Calculated properties

monoclinic MgBePN3 (Cc) by r²SCAN => volume of the unit cell 220.1 Å³, number of atoms in the cell 24